CsBeB₃N₄ (P6₃/mmc) was studied in r2SCAN meta-GGA, where its average volume per atom equals 15 Å^3/atom.
Within GGA-PBE, YNiP (P63/mmc) is found to have a magnetic moment of 0.0 μ_B/atom.